Calculated properties

r2SCAN+rVV10 with HSE06 band edges predicts that F on Te's site in Cu2HgSnTe2Se2 (space group C2) (in the growth that favours it most) (remark: further charges may be stable) has a formation energy with Fermi level at valence band top (charge +1) of 1.17 eV and a formation energy with Fermi level at valence band top (charge -1) of 2.12 eV.
r2SCAN with HSE06 band edges gives a Cl-on-O antisite defect in orthorhombic Ca2 Cl1 O4 V1 (space group Pbcm, no. 57) (site 8e at 0.46 0.23 0.62, in the growth that favours it most) (remark: further charges may be stable) a formation energy with Fermi level at valence band top (charge 0) of 1.96 eV.
r2SCAN+rVV10 with HSE06 band edges gives Fe at the Cu position in monoclinic Cu1 Ga1 Se1 Te1 (space group Cc, no. 9) (in the growth that favours it most) a formation energy with Fermi level at valence band top (charge +1) of 0.07 eV, a formation energy with Fermi level at valence band top (charge 0) of 0.68 eV and a formation energy with Fermi level at valence band top (charge -1) of 2.71 eV.
r2SCAN with HSE06 band edges predicts that N at the S position in monoclinic B1 Ba1 Bi1 S4 (space group C2/m, no. 12) (site 8j at 0.14 0.25 0.57, in the growth that favours it most) (remark: further charges may be stable) has a formation energy with Fermi level at valence band top (charge +1) of 2.40 eV, a formation energy with Fermi level at valence band top (charge 0) of 3.27 eV and a formation energy with Fermi level at valence band top (charge -1) of 4.07 eV.
r2SCAN with HSE06 band edges gives S at the O position in orthorhombic Mo1 O3 (space group Pna2_1, no. 33) (site 4a at 0.2 0.29 0.46, in the growth that favours it most) (remark: further charges may be stable) a formation energy with Fermi level at valence band top (charge +4) of -5.94 eV, a formation energy with Fermi level at valence band top (charge +3) of -3.60 eV, a formation energy with Fermi level at valence band top (charge +2) of -1.20 eV, a formation energy with Fermi level at valence band top (charge +1) of 1.14 eV, a formation energy with Fermi level at valence band top (charge 0) of 3.56 eV and a formation energy with Fermi level at valence band top (charge -1) of 6.79 eV.
r2SCAN+rVV10 with HSE06 band edges gives Cl on Se's site in InSbSe (space group Cm) (site 2a at 0.89 0 0.22, in the growth that favours it most) a formation energy with Fermi level at valence band top (charge +1) of -0.02 eV, a formation energy with Fermi level at valence band top (charge 0) of 1.43 eV, a formation energy with Fermi level at valence band top (charge -1) of 2.48 eV, a formation energy with Fermi level at valence band top (charge -2) of 4.34 eV and a formation energy with Fermi level at valence band top (charge -3) of 6.33 eV.
r2SCAN with HSE06 band edges predicts that P on Si's site in reidite (ZrSiO4) (space group I41/a) (in the growth that favours it most) (remark: further charges may be stable) has a formation energy with Fermi level at valence band top (charge +1) of -3.22 eV, a formation energy with Fermi level at valence band top (charge 0) of 1.67 eV and a formation energy with Fermi level at valence band top (charge -1) of 8.02 eV.
r2SCAN+rVV10 with HSE06 band edges predicts that P at the S position in NbS3-I (space group P-1, no. 2) (site 2i at 0.04 0.13 0.84, in the growth that favours it most) has a formation energy with Fermi level at valence band top (charge +1) of 0.64 eV, a formation energy with Fermi level at valence band top (charge 0) of 1.18 eV and a formation energy with Fermi level at valence band top (charge -1) of 2.12 eV.
r2SCAN with HSE06 band edges predicts that Al at the Zn position in monoclinic B2 O6 Ti1 Zn1 (space group P2_1/c, no. 14) (in the growth that favours it most) (remark: further charges may be stable) has a formation energy with Fermi level at valence band top (charge +1) of -3.47 eV.
r2SCAN+rVV10 with HSE06 band edges predicts that interstitial Te in trigonal Hg1 Te1 (space group P3_221, no. 154) (in the growth that favours it most) has a formation energy with Fermi level at valence band top (charge +2) of 0.90 eV, a formation energy with Fermi level at valence band top (charge +1) of 1.51 eV, a formation energy with Fermi level at valence band top (charge 0) of 1.52 eV and a formation energy with Fermi level at valence band top (charge -2) of 3.54 eV.
r2SCAN with HSE06 band edges predicts that Ru in an interstitial position in ferroelectric orthorhombic ZrO2 (in the growth that favours it most) (remark: further charges may be stable) has a formation energy with Fermi level at valence band top (charge +4) of -4.26 eV, a formation energy with Fermi level at valence band top (charge +3) of -3.12 eV, a formation energy with Fermi level at valence band top (charge +1) of 2.22 eV, a formation energy with Fermi level at valence band top (charge 0) of 5.58 eV, a formation energy with Fermi level at valence band top (charge -1) of 10.13 eV and a formation energy with Fermi level at valence band top (charge -2) of 14.47 eV.
r2SCAN with HSE06 band edges predicts that F at the S position in monoclinic Al2 Cu2 S3 Te1 (space group C2, no. 5) (site 4c at 0.25 0.28 0.74, in the growth that favours it most) has a formation energy with Fermi level at valence band top (charge +1) of 0.55 eV, a formation energy with Fermi level at valence band top (charge 0) of 2.48 eV and a formation energy with Fermi level at valence band top (charge -1) of 4.20 eV.